Simulation summary

- tetragonal Co1 Mn1 Se2 (P4̄m2, No. 115), free-standing 2D crystal, 2 layers: HSE (remark: doubtful) net magnetization 0.50 μ_B/atom
- rhombohedral Ga1 Mn3 Se8 V1 (R3m, No. 160): r²SCAN net magnetization 0.00 μ_B/atom
- CaPu(BO3)2 (R-3): r²SCAN+U net magnetization 0.40 μ_B/atom
- tetragonal Ca1 Eu1 Rb2 Sb2 (P4̄m2, No. 115): r²SCAN+rVV10 net magnetization 0.00 μ_B/atom
- V5Mo4Ni (P4/mmm): r²SCAN net magnetization 0.15 μ_B/atom
- tetragonal Al2 Hf1 O7 Sr2 (P4̄2₁m, No. 113): r²SCAN net magnetization 0.00 μ_B/atom
- FeWO4Cl (Pmmn), spins up-down-up-down: HSE net magnetization 0.00 μ_B/atom
- nevskite (BiSe) (P3̄m1, No. 164): r²SCAN+rVV10 net magnetization 0.00 μ_B/atom
- monoclinic Cu1 F5 In1 (C2/c, No. 15): r²SCAN+U net magnetization 0.00 μ_B/atom
- orthorhombic Ca2 N2 Ni3 (Cmce, No. 64): r²SCAN net magnetization 0.00 μ_B/atom
- GdYPt2Ga4 (Amm2): r²SCAN net magnetization 0.00 μ_B/atom
- monoclinic Ba2 O8 Rh3 (C2/m, No. 12): r²SCAN net magnetization 0.00 μ_B/atom